RuNbTa2 (space group P4/mmm); DFT (r2SCAN); unit cell volume 66.57 Å³; number of atoms in the cell 4
Ir3RuLu2 (space group P63/mmc); DFT (r2SCAN); unit cell volume 206.4 Å³; number of atoms in the cell 12